DFT results

compound  space group  method  remark  result
Fe2Pt  Cmmm  HISS  doubtful: it relaxed to a cell whose proportions differ from the given one's by over 8%  volume of the unit cell (Z = 4) 172.8 Å³
Sb4Se4I3Cl  Cm  MACE-MPA-0+D3(BJ) (machine-learned potential)  -  unit cell volume 742.4 Å³; number of formula units Z 2
TiO2-II  -  PBEsol  -  cell volume 121.8 Å³; number of formula units Z 4; volume per atom 10.15 Å³
PbHfO3  P4mm, #99  LDA  -  unit cell volume 68.49 Å³; number of atoms in the cell 5
gamma-Nb4N3  I4/mmm  optB88-vdW  -  cell volume 171.1 Å³; number of formula units Z 2
KRbO2  Imm2  PBEsol  -  cell volume V 162.8 Å³; number of formula units Z 2
W3Ge  Pm-3n  r2SCAN  -  conventional cell volume 122.7 Å³; number of atoms in the cell 8
Ga2STe2  Imm2, #44  r2SCAN+D4  -  volume of the unit cell 284.6 Å³; number of formula units Z 2